Compound, Space group, Case, Theory, Result, experimental value
lithium scandium rhodium silicide Li2ScRhSi2, "P-1, No. 2", -, "a learned potential, harmonic, at constant volume, on a structure that the potential relaxed and DFT didn't", MLIP harmonic CV(298 K) 129.0 J/(mol K), -
scandium gold silicide ScAuSi, "F-43m, No. 216", -, PET-OMAD-S (machine-learned potential), minimum optical phonon frequency ω_min at the Γ point (imaginary modes negative) 220.1 cm⁻¹; directionally averaged linear coefficient of thermal expansion (CTE) at 300 K 9.025 ppm/°C; Grüneisen constant γ at 300 K 1.655; heat capacity at 300 K under constant pressure 69.42 J/(mol K); entropy at 298.15 K 92.79 J/(mol K), -
body-centered cubic Li, -, external pressure of 3 GPa, GGA-PBEsol, heat capacity at 300 K under constant pressure 22.37 J/(mol K); entropy at 298.15 K 24.76 J/(mol K), "Li (Im-3m) at ambient pressure: heat capacity = 24.77 J/(mol K) (298.15 K), standard entropy = 29.12 J/(mol K) (298.15 K)"
SrMgAsH, "P3m1, No. 156", temperature: 300, "self-consistent phonons (a learned potential corrected by r²SCAN, on DFT's structure as the potential relaxed it when warm)", "F_vib(300 K, SCPH, r2SCAN-corrected MLIP) 19.5 meV per atom; SCPH vibrational entropy S_vib at 300 K (r2SCAN-corrected potential) 108.8 J/(mol K); onset temperature of phonon stability (SCPH, ML potential corrected to r²SCAN) 0.0 K", -
palladium silver hydride Pd2AgH2, "I4/mmm, No. 139", element: H, "PBEsol, harmonic", edge ratio ν_high/ν_low of the lowest-frequency vibrational band gap calculated with PBEsol (1 if no gap opens) 1.51; zero-point vibrational energy calculated with PBEsol 49.4 meV per atom; harmonic lattice entropy at 298 K from PBEsol phonons 137.5 J/(mol K); centroid of the H partial phonon DOS in PBEsol 473 cm⁻¹; average force constant of the H atoms from DFT-PBEsol 14 N/m; one-dimensional root mean square displacement of hydrogen atoms at 0 K (PBEsol) 0.1921 Å, -
calcium lanthanum aluminum oxide Ca2LaAlO5, "P4mm, No. 99", -, "PBEsol, quasi-harmonic to first order, at constant pressure", molar heat capacity Cp at 300 K using the PBEsol functional 186.3 J/(mol K), -
WAlB, Cmcm, -, "PBEsol, quasi-harmonic to first order, at constant pressure, with the electrons' part, if any", molar heat capacity Cp at 300 K using the PBEsol functional 59.1 J/(mol K), -
hafnium titanium hydride HfTiH4, "P4/mmm, No. 123", -, DFT-LDA, directionally averaged linear coefficient of thermal expansion (CTE) at 300 K 5.208 ppm/°C; Grüneisen constant γ at 300 K 1.200; heat capacity at 300 K under constant pressure 56.904 J/(mol K); entropy at 298.15 K 66.96 J/(mol K), -
Y4PS3, "Pm-3m, No. 221", -, PET-OMAD-S (machine-learned potential), directionally averaged linear coefficient of thermal expansion (CTE) at 300 K 11.64 ppm/°C; Grüneisen constant γ at 300 K 1.744; heat capacity at 300 K under constant pressure 185.76 J/(mol K); entropy at 298.15 K 230.24 J/(mol K), -
La4O2N2Se, "R3m, No. 160", -, "PBEsol, harmonic, at constant volume", harmonic lattice specific heat at 298 K computed with the PBEsol functional 200.7 J/(mol K), -
tantalum hafnium carbide Ta3HfC4, "P4/mmm, No. 123", -, PET-OMAD-S (machine-learned potential), entropy at 298.15 K 173.44 J/(mol K), -
lanthanum rhodium phosphide LaRhP, "P6_3/mmc, No. 194", -, "PBEsol, quasi-harmonic to first order, at constant pressure, with the electrons' part, if any", molar heat capacity Cp at 300 K using the PBEsol functional 72.9 J/(mol K), -